Computed values

When tetragonal Ba$_{2}$OTe(001)/orthorhombic GeAsSe(001) is calculated with r²SCAN+rVV10, the ideal work of separation (W$_{sep}$) is 0.37 J m-2, the shortest nearest-neighbor distance across the interface is 3.60 Å and the interface dipole barrier is -0.50 eV. When P63/mmc Sr(10-11) on R-3 Y6WO12(11-20) is calculated with r²SCAN+rVV10 (remark: this method failed a lab check: work of separation), the ideal work of separation (W$_{sep}$) is 1.30 J m-2. We ran r²SCAN+rVV10 on the Ni(111)/rutile-type GeO$_{2}$(110) interface (remark: this method failed a lab check: a work of adhesion's change between two substrates) and found that its separation work is 1.58 J m-2, its interfacial work of adhesion (bounded above by 2γ of the metal) is 1.58 J m-2 and its contact angle (CA) is 111 degrees. We ran r²SCAN+rVV10 on cubic YMg(110)/orthorhombic CaZrO$_{3}$(010) (remark: this method failed a lab check: work of separation) and found that its ideal work of separation (W$_{sep}$) is 1.66 J m-2.